{"formula": "ScTi4N6", "sg": "Cmcm", "case": "(130) surface", "xc": "the study of adsorption in BEEF-vdW (on RPBE's structures)", "standard deviation of the oxygen adsorption energy over the BEEF-vdW ensemble [eV]": 0.33}